Q: What does DFT (PBEsol) give for Al₂As₃Ga₃N₂ (I4̄m2, #119)?
A: The volume is 17.2 Å³/atom.

Q: What does DFT (r2SCAN) give for Hf2Ir5Ga (Pbam)?
A: The absorption of a small sphere in water (400 to 700 nm) is 7.5 μm²/μm³ and the absorption of a small sphere in water (700 to 1350 nm) is 3.9 μm²/μm³.

Q: What does DFT (r2SCAN) give for PbCd(SeO3)2 (R-3)?
A: The electron mass (in the ab plane) is 0.76 m_e and the electron mass (along c) is 0.66 m_e.

Q: What does PBEsol+D3(BJ) give for BCl₃ (P6₃/m, #176) (at a pressure of 4 GPa)?
A: The lowest optical phonon at the zone centre (negative if imaginary) is 76.54 cm⁻¹.

Task: estimate the r²SCAN+rVV10 result for Cl₅La₄P (C2/m, #12).
Answer: mean Bader charge (La) 1.56 e, mean Bader charge (P) -2.13 e and mean Bader charge (Cl) -0.83 e

Q: What does r²SCAN+rVV10 give for amorphous hafnium barium oxide (Hf₀.₈₅Ba₀.₁₅O₁.₈₅) (remark: a learned potential made the glass; this method failed its lab check; its conductivities tend to be low)?
A: The Allen-Feldman thermal conductivity (100 K) is 0.368 W/(m K), the Allen-Feldman thermal conductivity (150 K) is 0.494 W/(m K), the Allen-Feldman thermal conductivity (200 K) is 0.591 W/(m K), the Allen-Feldman thermal conductivity (250 K) is 0.660 W/(m K), the Allen-Feldman thermal conductivity (400 K) is 0.772 W/(m K) and the Allen-Feldman thermal conductivity (500 K) is 0.806 W/(m K).

Task: estimate the r²SCAN+SOC result for Mg₆O₈VZn (P4/mmm, #123).
Answer: orbital moments (spins along c, V) -0.022 μB and orbital moments (spins along a, V) -0.023 μB

Task: estimate the hybrid DFT (HSE06) result for the point defect Agᵢ in a-La₂O₃ (site-to-site average) (remark: this method missed its lab check; a learned potential made the glass; often inside a band).
Answer: vertical level above valence band (charge +2 to +3) -0.14 eV and vertical level below conduction band (charge +2 to +3) 4.90 eV

Q: What does DFT (r2SCAN) give for Zr2NbIn (P4/mmm)?
A: The energy of formation is -0.19 eV/atom.

Task: estimate the hybrid DFT (HSE06) result for the (010) surface of Mn6Rh5Pd (Cmmm) (12.7 Å film).
Answer: net moment 2.42 μB/atom

Q: What does DFT (r2SCAN) give for MnN₂Sr (P2₁/c, #14)?
A: The elastic constant (C44) is 37.0 GPa, the elastic constant (C55) is 49.4 GPa, the elastic constant (C66) is 35.5 GPa, the elastic constant (C15) is -1.1 GPa, the elastic constant (C25) is -0.3 GPa and the elastic constant (C35) is -11.5 GPa.

Task: estimate the DFT (r2SCAN) result for HoNaO₄Si (Pnma, #62) (remark: 4f levels left out).
Answer: calculated band gap 4.97 eV

Task: estimate the DFT (PBEsol) result for AlCo₇ (Fm3̄m, #225).
Answer: density of states within about 0.2 eV of the Fermi level 1.334 states/eV per atom, spin polarisation near the Fermi level -63.09 % and largest spin moment on one atom 1.498 μB

Task: estimate the r²SCAN+rVV10 with HSE06 band edges result for ferroelectric orthorhombic ZrO₂ (100) on a rhombohedral Sb₂Te₃ (0001) substrate.
Answer: valence offset (film less substrate) -3.05 eV and conduction offset (film less substrate) 2.24 eV

Q: What does DFT (r2SCAN) give for Ga₂O₇Sb₂Sr (R32, #155)?
A: The electron Frohlich coupling is 5.73, the hole Frohlich coupling is 6.72 and the mean longitudinal polar phonon is 30 meV.

Q: What does DFT (r2SCAN) give for Au₃Sb₄Tm₃ (I4̄3d, #220) (T = 600 K)?
A: The lattice thermal conductivity is 0.63 W/(m K), the isotopically pure lattice thermal conductivity is 0.63 W/(m K), the lattice thermal conductivity in 100 nm grains is 0.50 W/(m K), the lattice thermal diffusivity is 0.36 mm²/s, the isochoric heat capacity is 1.74 MJ/(m³ K) and the heat capacity weighted anharmonic linewidth percent of frequency is 3.9.

Task: estimate the DFT (r2SCAN) result for TiO (P-62m).
Answer: elastic constant C33 422.0 GPa, elastic constant C44 153.9 GPa, Poisson's ratio (Hill average) 0.245, longitudinal speed of sound in a polycrystal 9.075 km/s, transverse speed of sound in a polycrystal 5.270 km/s and elastic Debye temperature 799.6 K
As measured, TiO (cubic, Fm-3m) has a Debye temperature of 612 K.

Q: What does r²SCAN+U give for HgMnO₆Te (P312, #149)?
A: The sizes of spin moments (with spin-orbit coupling, Mn) is 2.63 μB and the net spin moment (with spin-orbit coupling) is 3.00 μB per formula unit.

Task: estimate the DFT (r2SCAN) result for B-type Er₂O₅Si (T = 600 K).
Answer: lattice thermal conductivity within one 100 nm grain (a) 1.7 W/(m K), lattice thermal conductivity within one 100 nm grain (b) 1.8 W/(m K) and lattice thermal conductivity within one 100 nm grain (c) 1.7 W/(m K)

Q: What does r²SCAN+rVV10 with HSE06 band edges give for the point defect Eu_Cu in AlCuTe₂ (I4̄2d, #122) (defect formation energy minimized over growth conditions) (remark: further charges may be stable)?
A: The formation energy with Fermi level at valence band top (charge +2) is 1.93 eV, the formation energy with Fermi level at valence band top (charge +1) is 1.53 eV and the formation energy with Fermi level at valence band top (charge 0) is 3.33 eV.

Task: estimate the hybrid DFT (HSE06) result for BeGa2O4 (Pnma).
Answer: net moment 0.00 μB/atom

Task: estimate the r²SCAN+rVV10 result for Fr₂NpPd₃S₆ (Fmmm, #69).
Answer: energy above hull 0.0 meV/atom, density 6.20 g/cm³ and formation energy with spin-orbit coupling -1.116 eV/atom

Q: What does r²SCAN+rVV10 with HSE06 band edges give for the point defect C_P in ordered In₀.₈₇₅Ga₀.₁₂₅P (F4̄3m, #216) (Wyckoff position 16e at (0.88, 0.88, 0.88))?
A: The transition level above valence band (0/-1) is 0.05 eV and the transition level below conduction band (0/-1) is 1.36 eV.

Q: What does hybrid DFT (HSE06) give for FPSrZn (P4/nmm, #129)?
A: The calculated band gap is 1.72 eV.

Task: estimate the r²SCAN+U result for Cl₄NpO₂Rb₂ (C2/m, #12).
Answer: electrons per atom (filled shells, O 2p) 4.3, band centre from the valence band top (filled shells, O 2p) -2.70 eV, electrons per atom (filled shells, Cl 3p) 5.5 and band centre from the valence band top (filled shells, Cl 3p) -1.03 eV

Q: What does DFT (r2SCAN) give for ReB2-type B₂Ru?
A: The states at the Fermi level is 0.35 per eV per atom.

Q: What does r²SCAN with HSE06 band edges give for the point defect Hᵢ in palmierite (K₂O₈PbS₂) (defect formation energy minimized over growth conditions)?
A: The formation energy with Fermi level at valence band top (charge +1) is -1.65 eV, the formation energy with Fermi level at valence band top (charge 0) is 3.36 eV and the formation energy with Fermi level at valence band top (charge -1) is 6.70 eV.

Q: What does hybrid DFT (HSE06) give for UO3 (P4/mbm)?
A: The calculated band gap is 3.71 eV.
In the lab, UO3 (phase not stated) shows a band gap of 2.3 eV.

Task: estimate the BLYP result for the point defect Pb_Ag (site 2 of 2) in Ag₂MgSnTe₄ (I4̄, #82) (1/8 substitution) (remark: doubtful: it includes the strain energy of another functional's geometry).
Answer: substitution energy -0.12 eV

Q: What does r²SCAN+rVV10 give for TbHoCl3 (C2/m)?
A: The mean electron mass is 1.50 m_e.

Q: What does r²SCAN+rVV10 give for δ-Ni₂Si (001)/anti-Ruddlesden–Popper Ca₄Bi₂O (001), coincidence cell 2 (remark: this method failed a lab check: work of separation)?
A: The work of separation is 1.64 J/m².

Q: What does DFT (r2SCAN) give for Al₂Fe₈Si (R3̄m, #166) (remark: 54% if the elements aren't told apart)?
A: The share of the equilibrium shape on its main form of face is 27 %.